Calculated properties

compound; system; method; remark; result
a-Si2N2O; S replacing O, mean over sites, Fermi level at the valence band's top, against orthorhombic S8 and O2 molecules; r2SCAN; "the same calculation in HSE06 failed its lab check in oxides; a learned potential made the glass"; "defect formation energy (q = +2) 5.48 eV; defect formation energy (q = +1) 4.44 eV; defect formation energy (q = 0) 4.25 eV; defect formation energy (q = -1) 7.50 eV"
rock-salt CsF; neutral F vacancy, net charge 0, unpaired electrons: 1; CCSD(T) embedded in RPA+; not checked against measurements; E_f (μ = 1/2 E(F2), free molecule) 6.36 eV
amorphous SiO2; Pd on Si's site, mean over sites, Fermi level at the valence band's top, against fcc Pd and Si; r2SCAN; "the same calculation in HSE06 failed its lab check; a learned potential made the glass"; "defect formation energy (q = +1) 10.79 eV; defect formation energy (q = 0) 11.10 eV; defect formation energy (q = -1) 13.34 eV; defect formation energy (q = -2) 17.73 eV"
amorphous Nb2O5; interstitial Cl, mean over sites, Fermi level at the valence band's top, against Cl2 molecules; HSE06; "this method failed its lab check; a learned potential made the glass"; "defect formation energy (q = +1) -1.33 eV; defect formation energy (q = 0) 1.26 eV; defect formation energy (q = -1) 2.64 eV"